| Compound | Symmetry | Case | Method | Remark | Result | measured |
|---|---|---|---|---|---|---|
| ordered Sn0.5Ge1.5C | P3m1 | (11-20) face, t_film = 3.6 Å | GGA-PBEsol | - | surface electron affinity χ 4.48 eV | - |
| Pb3SSe2 | P21/m | (010) surface, 8.5 Å film | HSEsol | - | surface electron affinity χ 3.30 eV | - |
| DyZnPO | R-3m | (10-14) surface, ending in ZnO over P, from the bulk band edges | r2SCAN meta-GGA | 4f levels left out | surface electron affinity χ 2.76 eV | - |
| Cu2CoSnSe4 | I-42m | (110) surface, ending in Se over 2 Cu, from the bulk band edges | r2SCAN meta-GGA | - | surface electron affinity χ 5.10 eV | - |
| GaAlS3 (gallium aluminum sulfide) | - | neutral sulfur-site vacancy (next to 3 Al and 1 Ga) in a sheet, 20-atom simulation cell | HSE06 hybrid DFT | doubtful | electron affinity χ 3.66 eV | - |
| SrNdCuS3 (strontium neodymium copper sulfide) | Pnma | (101) face, outermost layer Cu, subsurface S and S, from the bulk band edges | r2SCAN meta-GGA | 4f levels left out | surface electron affinity χ 4.31 eV | - |
| CsV(SO4)2 | P-3 | (10-10) surface, ending in O over SO, from the bulk band edges | r2SCAN+U | - | surface electron affinity χ 5.18 eV | - |
| columbite-type zinc metavanadate | - | (310) face, outermost layer 3 O, subsurface ZnV2, from the bulk band edges | r2SCAN meta-GGA | - | surface electron affinity χ 6.18 eV | - |
| HNbPo2 | R3m | atomically thin sheet, 3 ML | MS-B86bl | - | surface electron affinity χ 3.46 eV | - |
| RbLiO (rubidium lithium oxide) | Pnma | (100) face, t_film = 9.7 Å | DFT-LDA | - | surface electron affinity χ 1.58 eV | - |
| CuSbSe3Sn | P21/m | (010) face, t_film = 8.0 Å | SCAN+rVV10 | - | surface electron affinity χ 4.43 eV | - |
| In3Al2AsSb4 | I-4m2 | (100) surface, 4.5 Å film | HSE06 hybrid DFT | - | surface electron affinity χ 3.89 eV | - |
| La4Al2O9 (lanthanum aluminum oxide) | P21/c | (20-1) face, outermost layer AlO2, subsurface La4O5, from the bulk band edges | r2SCAN meta-GGA | - | surface electron affinity χ 0.57 eV | - |
| cobaltite (cobalt arsenic sulfide) | - | (010) face, t_film = 16.5 Å | HSE06 hybrid DFT | - | surface electron affinity χ 4.48 eV | - |
| ordered In0.75Ga0.25Sb | I-42m | (101) face, outermost layer Sb, subsurface In, from the bulk band edges | r2SCAN+rVV10 | - | surface electron affinity χ 4.42 eV | - |
| thallium chloroplatinate (Tl2PtCl6) | Fm-3m | (110) face, outermost layer 2 Cl, subsurface Tl2PtCl2, from the bulk band edges | HSE06 hybrid DFT | - | surface electron affinity χ 5.24 eV | - |
| La3SbSe6 | Cmc21 | (021) face, outermost layer 2 Se, subsurface La, from the bulk band edges | HSE06 hybrid DFT | - | surface electron affinity χ 4.02 eV | - |
| InP | P42/mnm | (100) surface, 14.3 Å film | HSE06 hybrid DFT | - | surface electron affinity χ 3.93 eV | InP (F-43m): surface electron affinity 4.3 eV ((100) face, cleaned and annealed surface, UV photoemission) |
| Br3RhTe6 | R-3c | (10-10) face, outermost layer Br, subsurface Te, Te, Te and RhBr, from the bulk band edges | HSE06 hybrid DFT | - | surface electron affinity χ 4.67 eV | - |
| As4BGa2In | R3m | (11-20) face, t_film = 7.8 Å | HSE03 | - | surface electron affinity χ 3.89 eV | - |
| NaBC6H3F5 | P21 | (001) face, outermost layer F, subsurface F and C, from the bulk band edges | r2SCAN+rVV10 | - | surface electron affinity χ 2.88 eV | - |
| BaRh2Si9 (barium rhodium silicide) | C2/c | (010) face, outermost layer a half-occupied layer of Si, subsurface Ba, from the bulk band edges | r2SCAN meta-GGA | - | surface electron affinity χ 4.62 eV | - |
| K2SnCl4·H2O | Pnma | (011) face, outermost layer K, subsurface ClH, from the bulk band edges | r2SCAN meta-GGA | - | surface electron affinity χ 1.63 eV | - |
| ordered Ba0.75Sr0.25O | Cmmm | (130) face, outermost layer a half-occupied layer of BaSr, subsurface O, from the bulk band edges | HSE06 hybrid DFT | - | surface electron affinity χ -0.33 eV | - |
| Sr3IrN3 (strontium iridium nitride) | P63/m | (0001) face, t_film = 10.5 Å | r2SCAN meta-GGA | - | surface electron affinity χ 2.82 eV | - |
| LaO4Sr | Cm | (100) face, outermost layer O, subsurface La, from the bulk band edges | HSE06 hybrid DFT | - | surface electron affinity χ 2.45 eV | - |
| CuLaSTe | P21/c | (011) face, outermost layer Te, subsurface La, from the bulk band edges | r2SCAN meta-GGA | - | surface electron affinity χ 3.28 eV | - |
| SrO2 | Immm | (100) surface, 6.3 Å film | HLE17 | - | surface electron affinity χ 1.95 eV | - |
| ordered Mg0.5Cd0.5Te | I-42d | (110) face, outermost layer MgCdTe2, subsurface MgCdTe2, from the bulk band edges | HSE06 hybrid DFT | - | surface electron affinity χ 3.64 eV | - |
| titania-II | Pbcn | (001) face, outermost layer O, subsurface Ti, from the bulk band edges | HSE06 hybrid DFT | - | surface electron affinity χ 3.98 eV | TiO2 (phase not stated): surface electron affinity 3.9 eV |
| β-molybdenum(VI) oxide | P21/c | (110) face, outermost layer 2 O, subsurface Mo2O3, from the bulk band edges | HSE06 hybrid DFT | - | surface electron affinity χ 5.69 eV | MoO3 (Pnma): surface electron affinity 6.4 eV |
| BaSm2PtO5 (barium samarium platinum oxide) | P4/mbm | (001) face, outermost layer a half-occupied layer of O, subsurface Sm2O, from the bulk band edges | HSE06 hybrid DFT | 4f levels left out | surface electron affinity χ 2.43 eV | - |